Computed values

r²SCAN+U predicts that Mg14MnTiO16 [Pmmm] has a largest spin magnetic moment in an atom-centered sphere of 4.14 μB.

r2SCAN gives a substitutional Sb impurity at the Si site in tetragonal Cd1 N2 Si1 [I-42d] (1 in 8) a calculated largest gap near EF of 1.644 eV and a calculated highest occupied to lowest unoccupied eigenvalue gap of 0.000 eV.

r²SCAN+rVV10 gives rhombohedral La2 S1 Te1 [R-3m] a minimum La–S interatomic distance of 2.92 Å and a minimum La–Te interatomic distance of 3.26 Å.

r2SCAN predicts that orthorhombic Cu1 Eu1 Sn2 [Cmcm] has a N(EF) of 0.46 per eV per atom.

HSE06 predicts that a substitutional B impurity at the Si site in α-quartz silicon dioxide [P3221] (remark: further charges may be stable) has a spectral width of the emission at T = 300 K (e⁻ capture, initial q = 0) of 0.98 eV.

r2SCAN gives Sr2Au4Al3Sn [P-4m2] a C11 of 129 GPa, a C12 of 32.9 GPa, a C13 of 67.1 GPa, a C33 of 120 GPa, a C44 of 26.4 GPa and a C66 of 24.5 GPa.

r²SCAN+rVV10 predicts that monoclinic Se2 Te1 [P21] has an average Bader volume per Te atom of 34.9 Å3 and an average Bader volume per Se atom of 29.2 Å3.

PET-OMAD-S (machine-learned potential) gives tetragonal GaO (gallium monoxide) [I4/mmm] an atomic volume of 13.8 Å³/atom.

r²SCAN+rVV10 gives InGaSb2(001) (P-4m2) [zincblende (100)]/CdSe(100) (F-43m), coincidence cell 3 a min. cross-interface atomic distance of 2.68 Å.

r2SCAN predicts that MgIrCuZn [Pmmm] has a B0 of 149 GPa.

HSE06 with spin–orbit coupling gives conduction electrons in monoclinic SrO2 (strontium peroxide) [C2/c] a thermoelectric power at 900 K and a carrier density of 1e+18 cm⁻³ of -708 μV K⁻¹, a thermoelectric power at 900 K and a carrier density of 1e+19 cm⁻³ of -510 μV K⁻¹, a thermoelectric power at 900 K and a carrier density of 1e+20 cm⁻³ of -314 μV K⁻¹ and a thermoelectric power at 900 K and a carrier density of 1e+21 cm⁻³ of -135 μV K⁻¹.

r²SCAN+rVV10 gives triclinic S5 Si1 Ti2 [P-1] (remark: the magnetic order is undecided) a largest atom-resolved magnetic moment of 0.41 μB, a saturation magnetization of 0.07 T, an absolute spin polarisation at the Fermi level of 85 % and an E(lowest non-FM order) − E(FM) of 0.0 meV per magnetic atom.

r²SCAN+rVV10 predicts that monoclinic Se1 Te2 Y3 [C2/m] has a B0 of 71 GPa.

HSE06 predicts that monoclinic Ba8 In8 O19(0 1 0) [Cm] (top layer Ba, then In2O4, from the bulk band edges) has a surface ionization potential of 3.79 eV.

r2SCAN predicts that Ti10Ga6C [P-31m] has an electric field gradient Vzz at Ga of 6.50 ×10²¹ V/m², an asymmetry parameter η of the Ga EFG tensor of 0.45, a Ga quadrupolar coupling constant CQ (absolute value) of 26.9 MHz, a highest ν_NQR(Ga) of 13.9 MHz, an electric field gradient Vzz at C of -0.39 ×10²¹ V/m² and an asymmetry parameter η of the C EFG tensor of 0.00.

r2SCAN gives cubic Br3 C1 Li1 N2 Sr2 [Fd-3m] an average Li Bader charge of 0.92 e, an average Sr Bader charge of 1.62 e, an average C Bader charge of 1.73 e, an average N Bader charge of -1.66 e and an average Br Bader charge of -0.85 e.